Computed values

When tetragonal zirconium oxide is calculated with PBE, the static k value is 92.9. When it is measured, the static permittivity is 26 (tetragonal, ceramic, 298 K, at 100 kHz).

We ran PBE on CsCu3S2 in P-3m1 (-4.5% strain applied along the [1-100] axis) and found that its static k value is 7.1.

When NaTh2N3 in Immm is calculated with r2SCAN+rVV10, the static k value is 45.3.

When trigonal potassium fluorogermanate (+0.5% strain applied along the [0001] axis) is calculated with PBEsol, the static k value is 7.7.